When CrMoN3 in P4/nmm is calculated with DFT-r2SCAN, the maximum local magnetic moment is 2.18 μB, the magnetic polarization J is 0.00 T, the abs((N_↑ − N_↓)/(N_↑ + N_↓)) at E_F is 0.0 % and the energy of the lowest non-ferromagnetic order relative to the ferromagnetic state is -94.6 meV per magnetic atom. When tetragonal Cl6NbRb2 in I4/mmm, #139 is calculated with r²SCAN+rVV10 (remark: the magnetic order is undecided), the maximum local magnetic moment is 0.62 μB and the magnetic polarization J is 0.00 T.